crystal & symmetry & functional & theoretical band gap [eV] \\
\hline
Ba3IrO6Tl & R-3c & HSE06 & 1.3 \\